Calculated properties

[r²SCAN] Hf2CoSi2 (C2/m): principal component of the electric field gradient at the cobalt site = 4.57 ×10²¹ V/m², electric field gradient asymmetry η at the cobalt nucleus = 0.54, magnitude of CQ(Co) = 46.4 MHz, maximum cobalt nuclear quadrupole resonance (NQR) frequency = 9.65 MHz
[r²SCAN] Pd12VHf3 (P4/mmm, tetragonal): principal component of the electric field gradient at the vanadium site = 0.83 ×10²¹ V/m², electric field gradient asymmetry η at the vanadium nucleus = 0.00, magnitude of CQ(V) = 1.04 MHz, maximum vanadium nuclear quadrupole resonance (NQR) frequency = 0.223 MHz